According to TDDFT on the F centre (PBE0, in an embedded cluster), Cs2MgBr2Cl2 in I4/mmm has a mean F-band absorption energy E_abs from time-dependent DFT of 2.95 eV, a lowest F-center absorption energy (TDDFT) of 2.37 eV and an energy splitting ΔE of the F center's optical absorption band in TDDFT of 0.87 eV.